Simulation summary

crystal & space group & functional & remark & heat of formation [eV atom⁻¹] & measured \\
\hline
tetragonal Hf3Mn2Pd & P4/mmm, No. 123 & BLYP & - & -0.41 & - \\
monoclinic AsBa6Cl3P2 & C2/m, No. 12 & r²SCAN+rVV10 & - & -2.01 & - \\
rhombohedral Mg9Sc2Y & R-3m, No. 166 & DFT (r2SCAN) & - & 0.00 & - \\
trigonal Ga3InSb2 & P-3m1, No. 164 & rSCAN & - & 0.11 & - \\
orthorhombic GeTe & Cmc21, No. 36 & r²SCAN+D4 & - & -0.02 & GeTe (R3m): formation enthalpy -7.8 kcal/mol (298 K) \\
tetragonal In3Pd12Sn & P4/mmm, No. 123 & hybrid DFT (HSE06) & - & -0.63 & - \\
HgBiAs & R3m & DFT (PBEsol) & - & 0.08 & - \\
monoclinic AsCuF5 & C2/c, No. 15 & r²SCAN+rVV10 & - & -2.05 & - \\
trigonal HfMg3Rh8 & P3m1, No. 156 & hybrid DFT (HSE06) & doubtful: it includes the strain energy of another functional's geometry & -0.50 & - \\
rhombohedral MgO6P3Rb & R3, No. 146 & PBEsol+D3 & - & -1.99 & - \\
cubic AsAuBa2 & Fm-3m, No. 225 & hybrid DFT (HSE06) & - & -1.04 & - \\
orthorhombic Ca3GaIn & Cmcm, No. 63 & DFT (r2SCAN) & - & -0.43 & - \\